First-principles data

| Crystal | Space group | System | Method | Np isomer shift relative to NpAl2 [mm/s] |
|---|---|---|---|---|
| Na2Li2NpO4 | C2/m | 237Np Mössbauer parameters | r2SCAN meta-GGA | -9 |
| Cs2RhNp2Se6 | P-1 | 237Np Mössbauer parameters | r2SCAN+rVV10 | 8 |
| CaNpVO6 | P21/c | 237Np Mössbauer spectrum | r2SCAN meta-GGA | -24 |
| NiNpMoO6 | P-31c | 237Np Mössbauer parameters | r2SCAN meta-GGA | -52 |
| AgBiNpS4 | Imma | 237Np Mössbauer parameters | r2SCAN+rVV10 | -4 |